| Formula | Space group | Method | Remark | Mean linear thermal expansion coefficient at 300 K [10⁻⁶/K] |
|---|---|---|---|---|
| HfO3Sn | R3m | r²SCAN | doubtful: two programs disagree under PBEsol | 2.831 |